Computed values

With r2SCAN, we obtain for HfB2 in contact with Ge (110) an interfacial energy γ of 1.83 J m⁻². With WC, we obtain for NbMoN (P4/nmm) (+2% (001) biaxial strain, out-of-plane dimension fixed) a D(E) averaged from about 0.2 eV below to about 0.2 eV above EF of 0.338 states/eV per atom. Calculations on amorphous In2O3–HfO2 (70.9 mol% In2O3, 29.1 mol% HfO2) with r2SCAN (remark: a learned potential made the glass) yield a low-frequency dielectric constant of 16.332. With r²SCAN+rVV10, we obtain for amorphous Ge40Si13Se47 (remark: a learned potential made the glass) a density (d) of 4.373 g/cc, a Young's modulus of elasticity of 33.625 GPa, a mean coordination number of 3.043, an average bond length of 2.426 angstrom and a formation energy per atom of -0.155 eV/atom. Calculations on Cr2Fe5 (I4/mmm) with PBEsol (remark: without LO-TO splitting) yield a highest phonon wavenumber at q = 0 (without LO–TO splitting) of 310 cm⁻¹. With r²SCAN+rVV10 shifted to the HSE06 gap, we obtain for C18H16B2F8N4 (P-1) a computed absorption onset energy minus bandgap of 0.04 eV, a photon energy at which the direct absorption coefficient reaches 10 μm⁻¹ of 2.89 eV, an α_dir(589 nm) of 0.00 per μm and an ideal solar conversion efficiency of a 0.5 micron thick PV cell without phonon-assisted absorption of 6.1 %. With r2SCAN, we obtain for the (10-11) surface of Ta2Mn3Al (R-3m) a surface formation energy of 2.47 J m⁻². Calculations on PdAgSn (P4/nmm) with r2SCAN yield a shortest Pd–Sn bond length of 2.77 angstrom and a dNN(Ag–Ag) of 2.83 angstrom. With r2SCAN, we obtain for Mg3Zn3Al8 (Immm) a real part of the dielectric function at 633 nm of -34 and an imaginary part of the relative permittivity at 633 nm of 43. With r2SCAN, we obtain for YFeAl4 (Pmma) an electric field gradient Vzz at Y of 5.57 ×10²¹ V/m², an EFG asymmetry parameter η at the Y site of 0.59, an electric field gradient Vzz at Fe of 1.06 ×10²¹ V/m² and an EFG asymmetry parameter η at the Fe site of 0.51. Calculations on Mg2Zn2Ga7 (C2/m) with r2SCAN yield a width of the photon-energy range with hyperbolic dispersion of 0.00 eV and an interband ε2 averaged over 800–2500 nm of 96. Calculations on hole carriers in C14H10CdN6S2 (P-1) with r²SCAN + SOC yield an absolute Seebeck coefficient S(T = 900 K) at doping level N = 1e+18 cm⁻³ of 757 μV K⁻¹, an absolute Seebeck coefficient S(T = 900 K) at doping level N = 1e+19 cm⁻³ of 559 μV K⁻¹, an absolute Seebeck coefficient S(T = 900 K) at doping level N = 1e+20 cm⁻³ of 362 μV K⁻¹ and an absolute Seebeck coefficient S(T = 900 K) at doping level N = 1e+21 cm⁻³ of 175 μV K⁻¹. With r2SCAN, we obtain for Ba2Au4GaSn3 (P-4m2) an electric field gradient Vzz at Ba of 2.21 ×10²¹ V/m², an EFG asymmetry parameter η at the Ba site of 0.34, an absolute value of eQV_zz/h at the barium nucleus of 12.6 MHz, a Ba NQR frequency ν_NQR (highest line) of 6.42 MHz, an electric field gradient Vzz at Ga of -3.34 ×10²¹ V/m² and an EFG asymmetry parameter η at the Ga site of 0.00. With HSE06, we obtain for potassium hydrogen cyanamide (CHKN2) (P2_12_12_1) a high-frequency dielectric constant of 2.50, a refractive index (RI) of 1.58, a birefringence Δn of 0.021, a normal-incidence reflectivity from ε∞ of 0.050 and an optical polarizability of 5.52 Å³ per formula unit. With r2SCAN, we obtain for PdCu2Au2Zn2 (C2/m) a DOS(EF) of 0.28 per eV per atom. Calculations on ScNi4Ga8 (I4/mmm) with r2SCAN yield a reflectance trough wavelength of 610 nm and a R_min at the reflectivity dip of 50 %. Calculations on RbLi2BiI6 (R-3) with r²SCAN+rVV10 yield an E_hull of 29 meV/atom, an atomisation energy per atom of 2.61 eV/atom, a theoretical density of 4.22 g/cc and a heat of formation with spin-orbit effects included of -1.036 eV/atom. With r²SCAN+rVV10, we obtain for Sr2CeNpAs4 (P2/m) a 4s-projected electron count per As site in the occupied bands of 1.6, an occupied As 4s band center relative to the valence band maximum of -9.45 eV, a 4p-projected electron count per As site in the occupied bands of 4.1 and an occupied As 4p band center relative to the valence band maximum of -1.40 eV. Calculations on SrAg3Si (P4/nmm) with r2SCAN yield a formation energy per atom of -0.23 eV/atom. With r2SCAN, we obtain for CuSnTeO6 (C2/c) a computed E_gap of 1.25 eV. Calculations on Y3Ni6Al2 (Im-3m) with r2SCAN yield an electric field gradient Vzz at Al of 2.05 ×10²¹ V/m², an EFG asymmetry parameter η at the Al site of 0.00, an absolute value of eQV_zz/h at the aluminum nucleus of 7.25 MHz and an Al NQR frequency ν_NQR (highest line) of 2.17 MHz. Calculations on FePtCu (P2_1/m) with r2SCAN yield a normalized volume derivative of the magnetic moment, (V/M)(dM/dV) of 0.47 and a B of 185 GPa. Calculations on MgSiF6 (R-3) with r2SCAN yield an rms atomic displacement of magnesium per Cartesian direction at 0 K of 0.050 angstrom, an rms atomic displacement of silicon per Cartesian direction at 0 K of 0.041 angstrom and an rms atomic displacement of fluorine per Cartesian direction at 0 K of 0.060 angstrom. With r2SCAN, we obtain for Pb2Zn5S7 (R3m) an average volume per atom of 22.9 A^3/atom.